{"formula": "In4NPSb2", "sg": "R3m", "xc": "DFT-PBEsol", "conventional cell volume (hexagonal axes) [Å³]": 646.7, "number of formula units Z": 3, "volume per atom [Å³]": 26.95}
{"formula": "RbCN", "sg": "#59", "xc": "DFT-r2SCAN", "unit cell volume [Å³]": 157.9, "number of atoms in the cell": 6, "volume per atom [Å³]": 26.31}